Computed values

* V3Hf4Ga [Pmmm]: r2SCAN meta-GGA (remark: doubtful) mL (most magnetic element) -0.122 μ_B